Q: What does DFT (PBEsol) give for copper germanium selenide (Cu$_2$GeSe$_3$) (Cm)?
A: The conventional cell volume (24 atoms) is 512.6 Å³.

Task: estimate the r2SCAN+D3(BJ) result for SnCdO$_2$ (tin cadmium oxide) (P4mm).
Answer: conventional cell volume (4 atoms) 66.64 Å³

Task: estimate the DFT (PBEsol) result for SrCdO2 (No. 123).
Answer: conventional cell volume 59.26 Å³ and number of formula units Z 1

Q: What does SevenNet-l3i5 (machine-learned potential) give for Pd2Ga3 (C2/m)?
A: The conventional cell volume (10 atoms) is 169.4 Å³ and the volume per atom is 16.94 Å³.

Task: estimate the r2SCAN+rVV10 result for Cr2AlInSe6 (Cm).
Answer: conventional cell volume 463.4 Å³ and number of atoms in the cell 20

Q: What does r2SCAN meta-GGA give for MgPd$_2$Si (magnesium palladium silicide) (Cmcm)?
A: The conventional cell volume (16 atoms) is 244.3 Å³.

Task: estimate the r2SCAN meta-GGA result for NaYSnF$_6$ (sodium yttrium tin fluoride) (P3).
Answer: conventional cell volume (9 atoms) 118.8 Å³

Task: estimate the r2SCAN meta-GGA result for InBiV$_2$O$_8$ (indium bismuth vanadium oxide) (I$\bar{4}$).
Answer: conventional cell volume (24 atoms) 284.5 Å³

Task: estimate the r2SCAN+U result for CoP$_4$O$_{12}$ (P$\bar{1}$).
Answer: conventional cell volume (Z = 2) 458.0 Å³

Q: What does DFT (PBE) give for ilmenite sodium antimonate?
A: The conventional cell volume (hexagonal axes, 30 atoms) is 408.4 Å³.

Q: What does DFT (PBEsol) give for Nb3Cu (Cmmm)?
A: The conventional cell volume is 128.5 Å³ and the number of formula units Z is 2.

Task: estimate the r2SCAN meta-GGA result for Nb6RuAlC4 (P-6m2).
Answer: conventional cell volume 159.1 Å³ and number of atoms in the cell 12